B1 LiF was studied in DFT-PBEsol, where its unit cell volume equals 64.37 Å³ and its number of formula units Z equals 4.

AgTaO₃ [R3̄c, no. 167] was studied in DFT-r2SCAN, where its unit cell volume (hexagonal axes) equals 363.3 Å³ and its number of formula units Z equals 6.

Within r2SCAN+rVV10, C₈H₇CdFO₆ [P1̄, no. 2] is found to have a conventional cell volume of 452.2 Å³ and a number of atoms in the cell of 46.

Zr2Mn3Ni4 [C2/m] was studied in DFT-r2SCAN, where its volume of the unit cell equals 250.0 Å³ and its number of atoms in the cell equals 18.

YRh2Zn3 [P6/mmm] was studied in DFT-PBEsol, where its conventional cell volume (Z = 1) equals 97.12 Å³.

Within vdW-DF3-opt2, TlAgTe₂ [I4̄m2, no. 119] is found to have a unit cell volume of 232.5 Å³ and a number of atoms in the cell of 8.

LiNbO3-type LiTaO₃ was studied in r2SCAN+D3(BJ), where its unit cell volume (hexagonal axes, 30 atoms) equals 311.5 Å³ and its volume per atom equals 10.38 Å³.

Within DFT-r2SCAN, RbNaTiO₃ [C2/c, no. 15] is found to have a cell volume of 356.9 Å³, a number of formula units Z of 4 and a volume per atom of 14.87 Å³.

Within DFT-r2SCAN, K₂SiO₃ [P2₁/c, no. 14] is found to have a unit cell volume of 1202 Å³ and a number of formula units Z of 12.

Ti₂IrRhCo₂Al₂ [P4̄m2, no. 115] was studied in DFT-PBEsol, where its cell volume V equals 104.6 Å³, its number of formula units Z equals 1 and its volume per atom equals 13.07 Å³.

CuNiO(PO₄) [C2/m, no. 12] was studied in DFT-r2SCAN, where its unit cell volume (Z = 4) equals 358.7 Å³.

VFe2Rh [I4/mmm] was studied in BEEF-vdW (remark: doubtful), where its cell volume equals 103.3 Å³ and its number of atoms in the cell equals 8.

TmSc₃(BO₃)₄ [P1̄, no. 2] was studied in DFT-r2SCAN, where its cell volume (Z = 1) equals 206.8 Å³.

Sc₆Ge₂N [Fm3̄m, no. 225] was studied in BEEF-vdW, where its unit cell volume equals 668.4 Å³ and its number of formula units Z equals 4.

ordered Ba₀.₅Sr₀.₅Hf₀.₅Ti₀.₅O₃ [Pmm2, no. 25] was studied in r2SCAN+D3(BJ), where its unit cell volume (10 atoms) equals 132.9 Å³ and its volume per atom equals 13.29 Å³.

LaLuO₃ [P2₁/m, no. 11] was studied in DFT-PBE, where its unit-cell volume equals 146.0 Å³, its number of atoms in the cell equals 10 and its volume per atom equals 14.60 Å³.

B₂NAs [P3m1, no. 156] was studied in PET-OMat-S (machine-learned potential), where its cell volume V equals 39.62 Å³ and its number of formula units Z equals 1.

Within PET-OMat-S (machine-learned potential), MnNi₃S₄ [P4̄3m, no. 215] is found to have a cell volume of 137.4 Å³, a number of atoms in the cell of 8 and a volume per atom of 17.17 Å³.

YAl2 [P63/mmc] was studied in DFT-PBEsol, where its conventional cell volume (12 atoms) equals 238.4 Å³ and its volume per atom equals 19.86 Å³.

Ce₃EuErN₅ [P1̄, no. 2] was studied in DFT-r2SCAN, where its cell volume (Z = 2) equals 317.2 Å³ and its volume per atom equals 15.86 Å³.

Within GFN1-xTB (tight binding), InAl₂P₃ [Cm, no. 8] is found to have a unit cell volume (24 atoms) of 552.4 Å³.

MnRh [Pm-3m] was studied in r2SCAN+rVV10, where its volume of the unit cell (2 atoms) equals 27.45 Å³.

Within DFT-r2SCAN, RhPS [R3, no. 146] is found to have a unit-cell volume (hexagonal axes, 36 atoms) of 545.8 Å³ and a volume per atom of 15.16 Å³.

CaBi₂S₂O₂ [Cm, no. 8] was studied in DFT-PBEsol, where its unit cell volume (14 atoms) equals 318.6 Å³ and its volume per atom equals 22.76 Å³.

TaW3O8 [P3m1] was studied in DFT-r2SCAN, where its unit cell volume (12 atoms) equals 134.4 Å³.

GaAl3P3Bi [R3m] was studied in DFT-PBEsol, where its volume of the unit cell (hexagonal axes, 24 atoms) equals 547.2 Å³.

Within DFT-PBEsol, Ta₂Cr₃Fe [R3̄m, no. 166] is found to have a volume of the unit cell (hexagonal axes, 18 atoms) of 236.6 Å³.

Within DFT-r2SCAN, CrGa₄ [Im3̄m, no. 229] is found to have a volume of the unit cell (10 atoms) of 175.6 Å³.

Within DFT-PBEsol, BaLaNiO4 [I4mm] is found to have a cell volume V of 187.1 Å³ and a number of formula units Z of 2.

Lu₂VAsO₈ [I4̄m2, no. 119] was studied in r2SCAN+D3(BJ)-ATM, where its unit cell volume (Z = 2) equals 302.1 Å³.

XeCl₂ [I4/mmm, no. 139] was studied in r2SCAN+D3, where its conventional cell volume equals 260.6 Å³ and its number of formula units Z equals 2.

Within r2SCAN+rVV10, Ca3Pd2Ga9 [Immm] is found to have a conventional cell volume (28 atoms) of 508.5 Å³.